## Ta$_{2}$Ru in I4/mmm, tetragonal
DFT-LDA results
mean atomic volume: 16 Å^3/atom

## NaBi2S3F in P21/m
rev-vdW-DF2 results
computed energy band gap: 1.7 eV

## Mg4MnSe5 in I-4
r²SCAN+rVV10 results
Bader volume averaged over Mg sites: 6.8 Å³
Bader volume averaged over Mn sites: 15.5 Å³
Bader volume averaged over Se sites: 43.1 Å³

## Rb$_{2}$KZnBr$_{5}$ in I4/mcm, tetragonal
HSE results
computed smallest direct gap: 4.92 eV
computed band gap in the presence of spin-orbit coupling: 4.74 eV

## antifluorite K$_{2}$Se in Fm$\bar{3}$m, cubic
r²SCAN+rVV10 results
CBM effective mass: 0.34 m0

## Sc$_{2}$FeAl$_{3}$ in R$\bar{3}$m, rhombohedral
r²SCAN results
principal component of the electric field gradient at the scandium site: 1.02 ×10²¹ V/m²
η$_{Q}$(Sc): 0.00
magnitude of e²qQ/h at the Sc site: 5.41 MHz
max. NQR freq. (Sc): 1.16 MHz
principal component of the electric field gradient at the iron site: 0.22 ×10²¹ V/m²
η$_{Q}$(Fe): 0.00

## Bi$_{2}$CuIrO$_{6}$ in P2$_{1}$/c, monoclinic
HSE results
largest sphere-integrated Cu moment magnitude: 0.72 Bohr magnetons
largest sphere-integrated Ir moment magnitude: 0.46 Bohr magnetons
largest sphere-integrated O moment magnitude: 0.12 Bohr magnetons

## C$_{2}$H$_{9}$N$_{4}$S$_{4}$P in Cc, monoclinic
rVV10 results
heat of formation: -0.2 eV/atom

## Hf$_{4}$N$_{3}$ in R3m, rhombohedral
HSE results
largest sphere-integrated Hf moment magnitude: 0.11 Bohr magnetons

## RaFe$_{2}$OS$_{2}$ in Pmmn, orthorhombic
r²SCAN results
magnitude of the spin contribution to the iron magnetic moment in the presence of SOC: 2.90 Bohr magnetons

## Lu$_{2}$Sn$_{2}$O$_{7}$(110)/PbSe(110) junction
r²SCAN+rVV10 results
work of separation: 0.66 J m-2
minimum distance across the interface d$_{min}$: 2.21 Å
interfacial dipole energy: -0.06 eV

## NbI$_{2}$Br$_{2}$ in Immm, orthorhombic
r²SCAN+rVV10 results
computed energy band gap: 1.0 eV

## Na$_{4}$YbGe$_{2}$Se$_{6}$ in C2, monoclinic
r²SCAN results
ΔE$_{hull}$: 13 meV per atom
cohesive energy per atom: 3.42 eV/atom
mass per unit volume: 4.51 g/cm³
formation energy with SOC: -1.169 eV/atom

## NiGaV$_{3}$Se$_{8}$ in R3m, rhombohedral, (01$\bar{1}$2) surface, 2 Se termination above NiSe$_{2}$
r²SCAN results
work function Φ: 5.5 eV

## BaSrNiPtPb$_{6}$ in Amm2, orthorhombic
GGA-PBEsol results
mean atomic volume: 28 Å^3/atom

## MnPd$_{2}$Pt$_{9}$ in P4/mmm, tetragonal
r²SCAN with spin–orbit coupling results
local orbital moment on Pd for spin quantisation along the c axis: -0.007 Bohr magnetons
orbital contribution to the Pd magnetic moment with spins oriented along the a axis: -0.001 Bohr magnetons

## C12H14Cl2N2O8 in P-1
r²SCAN+rVV10 results
bulk/shear modulus ratio: 2.51
longitudinal speed of sound: 3.88 km/s
transverse sound velocity: 1.98 km/s
average acoustic velocity: 2.22 km/s
Debye temperature (Θ$_{D}$): 309 K
lower limit of lattice thermal conductivity: 0.95 W/(m·K)

## Cu$_{2}$AuSn$_{2}$ in P3m1, trigonal, at 3 GPa
r²SCAN results
minimum optical phonon frequency ω$_{min}$ at the Γ point (imaginary modes negative): 42.88 cm-1

## Ca$_{3}$AsCl$_{3}$ in Pm$\bar{3}$m, cubic, $\mathrm{Va_{Cl}}$ defect
DD-RSH-CAM results
E(0/1+) - E$_{VBM}$: 2.25 eV
E$_{CBM}$ - E(0/1+): 1.41 eV
E(1-/0) - E$_{VBM}$: 3.36 eV
E$_{CBM}$ - E(1-/0): 0.31 eV

## Fe2IrSi in Immm
r²SCAN results
principal component of the electric field gradient at the iron site: 4.35 ×10²¹ V/m²
η$_{Q}$(Fe): 0.01
principal component of the electric field gradient at the silicon site: -2.04 ×10²¹ V/m²

## YAg$_{3}$Te$_{3}$ in P$\bar{3}$1m, trigonal, carriers: electrons
a thermal average over PBEsol's bands (fitted to HSE06's, with spin-orbit coupling) results
remark: not converged
electron conductivity effective mass (HSE06): 0.324 m0

## Fr$_{2}$PbCl$_{4}$ in I4/mmm, tetragonal
r²SCAN+rVV10 results
hole eff. mass (ab plane): 0.24 m0

## Zr$_{6}$Sn$_{16}$TaTcO$_{48}$ in P$\bar{3}$1m, trigonal
r²SCAN results
heat of formation: -2.3 eV/atom

## Sr$_{6}$Bi$_{2}$Te$_{3}$ in C2/m, monoclinic, (10$\bar{1}$) surface
r²SCAN+rVV10 results
surface ionization potential: 3.8 eV